Calculated properties

[RPBE] AlLa4Te3 (No. 221), (100) surface: adsorption energy of N by RPBE = -1.19 eV
[RPBE] Ru3TmB2 (No. 191), (10-10) surface: adsorption energy of N by RPBE = -1.22 eV
[RPBE] Zr2UC3 (No. 71), (103) surface: adsorption energy of N by RPBE = -0.96 eV